Computed values

Va<sub>Al</sub><sup>0</sup> in Rh<sub>2</sub>Al<sub>5</sub> (P6<sub>3</sub>/mmc) (under Al-rich growth conditions, 2a site at x = 0, y = 0, z = 0) was studied in r2SCAN, where its unrelaxed E<sub>form</sub> equals 2.61 eV and its change in total magnetic moment equals 0.0 μ_B.
Within r2SCAN+U, MnPuF<sub>6</sub>·3H<sub>2</sub>O (Cc) is found to have an E above hull of 0.0 meV per atom and a crystal density of 4.58 g/cm³.
Al<sub>Ti</sub> in Mg<sub>6</sub>TiO<sub>8</sub> (Fm-3m) (defect formation energy minimized over growth conditions) was studied in r2SCAN with HSE06 band edges (remark: further charges may be stable), where its defect formation energy of the +1 charge state for E<sub>F</sub> at the valence band edge equals 1.80 eV and its defect formation energy of the -1 charge state for E<sub>F</sub> at the valence band edge equals 2.63 eV.
Zr2Ru5AlB2 (P4/mbm) was studied in r2SCAN, where its elastic shear modulus equals 126 GPa, its E equals 321 GPa, its Poisson's ratio equals 0.28, its crystal density equals 9.19 g/cm³, its incompressibility K equals 241 GPa and its A<sub>U</sub> equals 0.06.
a TaTe<sub>2</sub>(20-1)/TeO<sub>2</sub>(100) stack was studied in r2SCAN+rVV10 (remark: this method failed a lab check: work of separation), where its work of separation (WoS) equals 0.22 J/m^2.
Within PBEsol, PtPdGeSi (Pm) (ε_[001] = +2%, uniaxial) is found to have a volume per atom of 15.5 Å³ per atom.
double perovskite Sr<sub>2</sub>TbRuO<sub>6</sub> was studied in r2SCAN, where its hole effective mass along the b axis equals 2.3 mₑ and its hole mass along the a-axis equals 2.8 mₑ.
Within r2SCAN+U, W<sub>4</sub>PoO<sub>15</sub> (P-1) (remark: with spin-orbit coupling) is found to have a ΔE vs. competing phases of 92 meV per atom.
Within r2SCAN, the (112) surface of Hf4CuSi4 (C2/m) (ending in Si over HfSi) is found to have a work function φ of 4.24 eV.
Cs4Sc6CCl13 (I41/amd) was studied in r2SCAN+rVV10, where its carbon site moment equals -0.05 μ_B.
Within HSE06, C<sub>7</sub>H<sub>13</sub>ClN<sub>2</sub>O (P-1) is found to have a theoretical E<sub>g</sub> of 4.20 eV.
Sc<sub>2</sub>MgRh<sub>5</sub>Si<sub>2</sub> (P4/mbm) was studied in r2SCAN, where its width of the hyperbolic region equals 0.00 eV and its interband ε<sub>2</sub> averaged over 800–2500 nm equals 38.
K<sub>2</sub>Ti<sub>2</sub>O<sub>5</sub> (C2/m) was studied in HSE06, where its ε<sub>inf</sub> equals 3.16, its optical index n equals 1.78, its birefringence Δn equals 0.081, its below-bandgap Fresnel reflectance equals 0.078 and its electronic contribution to the polarizability equals 14.0 Å³ per formula unit.
Ta<sub>2</sub>Ru<sub>5</sub>B<sub>2</sub>P (P4/mbm) was studied in r2SCAN, where its ρλ along the worst axis equals 53.0 ×10⁻¹⁶ Ω m².
Ni<sub>3</sub>TiSb<sub>2</sub>(PO<sub>4</sub>)<sub>6</sub> (R3) was studied in r2SCAN+U, where its d ln M/d ln V equals -0.03 and its incompressibility K equals 99.6 GPa.
MgTi<sub>2</sub>Ta<sub>2</sub>N<sub>5</sub> (R-3m) was studied in r2SCAN, where its minimum plasma energy over polarizations equals 2.42 eV, its intermediate principal plasma energy normalized to the largest equals 0.93, its α<sub>sol</sub> (flat surface) equals 48 %, its visible light transmittance of a film 200 nm thick equals 0.00 %, its Q<sub>LSP</sub> (−ε′/ε″) at 555 nm equals 0.43 and its 555 nm reflectivity equals 54 %.